DFT results

With DFT-r2SCAN, we obtain for Li2O11Ta4 [R-3c] a cell volume (hexagonal axes, 102 atoms) of 1225 Å³.
Calculations on zircon LuO4V with DFT-HSE06 yield a unit-cell volume (Z = 4) of 307.4 Å³.